Simulation summary

Ba5Si6 (Cmmm); r2SCAN; ε_1 at 633 nm: 7.0; imaginary part of the dielectric constant at a wavelength of 633 nm: 8.9
ZrNbSn2Se8 (Pm, no. 6); r2SCAN+D3(BJ); heat of formation: -0.79 eV atom⁻¹
Ti3Mo3Si2 (R32, no. 155); r2SCAN; B_0: 197 GPa
Ag3VSe2S2 (Cmm2, no. 35); r2SCAN and r2SCAN+rVV10; electronic dielectric constant: 5.90; ionic dielectric constant: 0.53; index of refraction: 2.43; optical anisotropy Δn: 0.057; reflectance in the transparent region below the gap: 0.174; electronic dipole polarizability: 31.9 Å³ per formula unit
La2FeSi (R3m, no. 160); r2SCAN+SOC; Fe orbital moment for magnetization along the a axis: 0.055 Bohr magnetons
PdSO4 (C2/c), at 300 K; r2SCAN; cubic-to-harmonic force ratio in percent at classical thermal displacements: 14; percent of heat-carrying phonon scattering due to four-phonon processes: 31; tunnelling contribution as a percentage of thermal conductivity: 3
Cs2FeH4 (I4/mmm); MACE-MPA-0 (machine-learned potential); heat of formation: -0.03 eV atom⁻¹
Sr-terminated SrHfO3(010)/La(111) interface; r2SCAN+rVV10; interfacial spacing d: 2.91 Å
Pt2IrSe6 (C2/m); r2SCAN+rVV10; DOS at E_F with SOC: 0.31 per eV per atom
monoclinic Ga2O3, complex of a Sn dopant on a Ga site and a Ti dopant on a Ga site; PBE0; (+1/+2) double donor level above the valence band: 3.51 eV
PbSi3CGe3 (Pmm2, no. 25), biaxial ε_∥ = +3.6%, (100) plane; r2SCAN; DOS within ~0.2 eV of E_F: 0.026 states/eV per atom; strain energy E_s: 29.86 meV/atom; average of the two in-plane principal stresses (tension taken as positive): 6.104 GPa
RuIr (P-6m2, no. 187); r2SCAN; V/N: 13.8 Å^3/atom
Mg8FeIn7F40 (C2, no. 5); r2SCAN (remark: the magnetic order is undecided); max. atomic moment: 3.97 Bohr magnetons; J_s: 0.08 T; magnetic energy difference ΔE = E_other − E_FM (lowest-energy other order): 0.0 meV per magnetic atom
InSiS3 (C2/m, no. 12), electron transport; HSE06+SOC; maximum power factor divided by relaxation time at 300 K: 12 ×10¹⁰ W/(m K² s); maximum power factor divided by relaxation time at 600 K: 35 ×10¹⁰ W/(m K² s); maximum power factor divided by relaxation time at 900 K: 58 ×10¹⁰ W/(m K² s)
SiBr4 (C2/c), at 8 GPa; rVV10 (remark: doubtful); hole effective mass m_h* harmonically averaged over directions: 1.149 m_e
ordered BaTe0.2S0.8 (C2/m, no. 12), holes; HSE06+SOC; absolute Seebeck coefficient S(T = 600 K) at doping level N = 1e+18 cm⁻³: 621 uV/K; absolute Seebeck coefficient S(T = 600 K) at doping level N = 1e+19 cm⁻³: 424 uV/K; absolute Seebeck coefficient S(T = 600 K) at doping level N = 1e+20 cm⁻³: 232 uV/K; absolute Seebeck coefficient S(T = 600 K) at doping level N = 1e+21 cm⁻³: 58 uV/K
cubic VH2(110)/α-V3S(101); r2SCAN+rVV10; ideal work of separation (W_sep): 3.40 J/m2; minimum atom–atom distance between film and substrate: 1.75 Å; Φ(film) − Φ(substrate): -0.20 eV
ordered CuIn0.5Al0.5Te2 (I-4, no. 82), In-on-Cu antisite, Wyckoff 2c, x = 0, y = 0.5, z = 0.25, in the chemical potential limit that most favors the defect; r2SCAN+rVV10 with HSE06 band edges (remark: further charges may be stable); defect formation energy at mid-gap: 1.49 eV
C14H16N14Zn (C2/m, no. 12), electron transport; HSE06+SOC; maximum power factor divided by relaxation time at 300 K: 5.6 ×10¹⁰ W/(m K² s); maximum power factor divided by relaxation time at 600 K: 10 ×10¹⁰ W/(m K² s); maximum power factor divided by relaxation time at 900 K: 12 ×10¹⁰ W/(m K² s)
h-BN (P63/mmc, no. 194), C dopant on a N site; HSE06 (remark: shallow levels aren't counted); highest stable q: 1 e; lower limit of the stable charge-state range: -1 e
ordered GeS0.125Se0.75Te0.125 (P1, no. 1), neutral Se vacancy (site 1 of 6), 32-atom cell, chemical potentials of the pure elements; PET-MAD-S 1.6 (machine-learned potential); E_f: 1.75 eV
NiAs-type TiAs; r2SCAN; average Bader charge of Ti: 1.44 e; average Bader charge of As: -1.44 e
MoNi7 (P-6m2, no. 187), neutral Ni vacancy (site 3 of 3), 24-atom supercell, Mo-rich conditions; mBEEF (remark: doubtful: it includes the strain energy of another functional's geometry); E_f: 1.74 eV
tetragonal TaAs(001)/fcc Cu(100); r2SCAN+rVV10; minimum atom–atom distance between film and substrate: 2.41 Å